We ran PBEsol on TiNbRu<sub>2</sub> [Fm-3m] and found that its volume of the unit cell (16 atoms) is 236.9 Å³.

When Cu<sub>4</sub>AgAl<sub>5</sub> [P4/mmm] is calculated with r2SCAN, the volume of the unit cell is 137.4 Å³ and the number of formula units Z is 1.